Calculated properties

At the r2SCAN meta-GGA level, SrGe2O5 [Cmce] (at 600 K) shows a median free path (heat carriers) of 2.1 nm, a median speed (heat carriers) of 2.6 km/s and a median lifetime (heat carriers) of 0.93 ps. According to r2SCAN+rVV10, tetragonal As4Te2S4 [I41/amd] has a volume of 37.0 Å³ per atom. At the r2SCAN meta-GGA level, monoclinic La3Mg2Ni4 [C2/m] shows a bulk modulus of 56 GPa. At the r2SCAN meta-GGA level, tetragonal PtSe [P42/mmc] shows a rms displacement along one axis at 0 K (Pt) of 0.031 Å and a rms displacement along one axis at 0 K (Se) of 0.035 Å. According to r2SCAN+U, monoclinic K3AcPu2O9 [C2] has a field gradient Vzz (Ac) of -18.3 ×10²¹ V/m² and a field gradient's asymmetry (Ac) of 0.27. At the DFT-LDA level, ZrNiSi [C2/m] shows a density of states within about 0.2 eV of the Fermi level of 0.714 states/eV per atom. At the r2SCAN+rVV10 level, Ba3Pt2Bi4 [C2/m] shows a plasma frequency of 1.50 eV, a rms Fermi velocity of 3.39 ×10⁵ m/s, a resistivity times mean free path of 81.5 ×10⁻¹⁶ Ω m², a lowest plasma frequency of 0.93 eV, a highest plasma frequency of 1.76 eV and a resistivity times mean free path along best axis of 61.6 ×10⁻¹⁶ Ω m². At the r2SCAN meta-GGA level, orthorhombic Ba2SnGe2 [Cmmm] shows an electrons per atom (filled shells, Ge 4s) of 1.5, a band centre from the Fermi level (filled shells, Ge 4s) of -8.26 eV, an electrons per atom (filled shells, Ge 4p) of 3.2 and a band centre from the Fermi level (filled shells, Ge 4p) of -2.53 eV. At the r2SCAN+rVV10 level, cubic NaF(100) with a cubic Cs2TeCl6(100) overlayer shows a work of separation of 0.142 J/m², a shortest distance across of 2.99 Å and an interface dipole of -0.175 eV. According to r2SCAN+rVV10, amorphous Se-S-As (14 at.% S and 10 at.% As, balance Se) (remark: a learned potential made the glass) has a density of 3.94 g/cm³. According to r2SCAN+U, orthorhombic CoCrO4 [Cmcm] (T = 300 K) has a median free path (heat carriers) of 29 nm, a median speed (heat carriers) of 3.1 km/s and a median lifetime (heat carriers) of 8.9 ps. At the r2SCAN meta-GGA level, orthorhombic URuH5 [Immm] shows a unscreened plasma energy of free electrons of 3.00 eV, a least unscreened plasma energy over polarisations of 0.33 eV, a lowest plasmon of 16.06 eV, a sunlight absorbed by an opaque piece of 63 %, a daylight through a 10 nm film of 63 % and a width of hyperbolic range of 1.12 eV.